formula  symmetry  functional  result
baddeleyite-type titanium dioxide  -  LAK  unit-cell volume (Z = 4) 119.4 Å³
CNTi2  No. 59  PET-OMat-S (machine-learned potential)  unit-cell volume 79.24 Å³; number of atoms in the cell 8
PtS4Zr  No. 2  PBE+D3(BJ)  unit-cell volume 489.9 Å³; number of atoms in the cell 24
CSc4  No. 164  r2SCAN+rVV10  unit-cell volume (5 atoms) 104.2 Å³; volume per atom 20.84 Å³
Ce3Pd3Bi4  I-43d  GGA-PBE  unit-cell volume 1020 Å³; number of atoms in the cell 40
ferroelectric LiNbO3  R3c  GGA-PBEsol  unit-cell volume (hexagonal axes, Z = 6) 314.5 Å³
Ag2La2O5  No. 12  r²SCAN  unit-cell volume (Z = 2) 273.6 Å³
CuGaHg2Te4  No. 82  HSE  unit-cell volume 498.6 Å³; number of formula units Z 2
Co5Pd  P4/mmm  GGA-PBEsol  unit-cell volume (Z = 1) 66.93 Å³
O6P2Pd  No. 53  MACE-MPA-0 (machine-learned potential)  unit-cell volume (18 atoms) 276.2 Å³
FO2W  No. 15  r2SCAN+U  unit-cell volume 236.6 Å³; number of formula units Z 4; volume per atom 14.79 Å³
MgZnO2  I41/amd  HSE  unit-cell volume (16 atoms) 152.3 Å³; volume per atom 9.520 Å³
Al4Gd2Ge2Ir  No. 139  r²SCAN  unit-cell volume (Z = 2) 349.9 Å³; volume per atom 19.44 Å³
Ba2Mg5Si3  No. 99  r²SCAN  unit-cell volume (10 atoms) 255.1 Å³
Hf3MgN5Na  No. 8  r²SCAN  unit-cell volume (Z = 2) 232.6 Å³
FeB-type titanium monosilicide  -  PET-OMat-S (machine-learned potential)  unit-cell volume 119.6 Å³; number of formula units Z 4
CaNi2O4  No. 70  HSE  unit-cell volume (Z = 8) 605.4 Å³
orthorhombic sodium tantalate  No. 62  r²SCAN  unit-cell volume (20 atoms) 234.0 Å³
Co4Fe2InSb  No. 166  MACE-MPA-0 (machine-learned potential)  unit-cell volume (hexagonal axes) 318.2 Å³; number of formula units Z 3; volume per atom 13.26 Å³
ordered MgPbSe0.5Te1.5  No. 115  PET-OMat-S (machine-learned potential)  unit-cell volume 314.6 Å³; number of atoms in the cell 8
CsI6MnSc  No. 149  r²SCAN  unit-cell volume (9 atoms) 427.0 Å³; volume per atom 47.45 Å³
hafnium silicate  No. 31  GGA-PBEsol  unit-cell volume (12 atoms) 121.4 Å³; volume per atom 10.12 Å³
AuGaLi2  No. 216  PET-MAD-S 1.6 (machine-learned potential)  unit-cell volume (Z = 4) 236.0 Å³
Cu2Mg3NiY6  No. 65  r²SCAN  unit-cell volume (24 atoms) 579.0 Å³
Rh4Al  I4/m  r²SCAN  unit-cell volume (10 atoms) 136.9 Å³; volume per atom 13.69 Å³
bismuth dioxide  No. 141  GGA-PBEsol  unit-cell volume (12 atoms) 210.3 Å³
Cd2In2Li2SeTe5  No. 1  r2SCAN+D4  unit-cell volume 386.3 Å³; number of formula units Z 1; volume per atom 32.19 Å³
ordered BaSrTiTe1.5Se2.5  No. 1  HSE  unit-cell volume (14 atoms) 474.3 Å³
fluorite-type iridium oxide  -  optB88-vdW  unit-cell volume 121.2 Å³; number of formula units Z 4
B12LaPb  No. 123  DFT-LDA  unit-cell volume 140.8 Å³; number of formula units Z 1
Ga3Sb3Ti10  No. 42  GGA-PBEsol  unit-cell volume 1076 Å³; number of atoms in the cell 64
Fe6Si6Ti  No. 191  r²SCAN  unit-cell volume 159.1 Å³; number of atoms in the cell 13